First-principles data

## C10H12AgAsF6N4 in C2/c
r2SCAN+rVV10 results
occupation n_4p per As atom: 0.9
occupied As 4p band center relative to the valence band maximum: -8.36 eV
occupation n_2p per N atom: 3.9
occupied N 2p band center relative to the valence band maximum: -5.37 eV
occupation n_1s per H atom: 0.6
occupied H 1s band center relative to the valence band maximum: -6.68 eV

## BaCu2As2 in P4/nmm
rMS-RPBEl results
volume per atom: 20 Å^3/atom

## monoclinic benzene (C6H6), +3% biaxial strain in the (001) plane
HSE06+D3 results
remark: doubtful
harmonic mean of the directional hole effective masses: 2.691 m₀

## ScNiZn in Cmcm
r²SCAN results
compression modulus: 115 GPa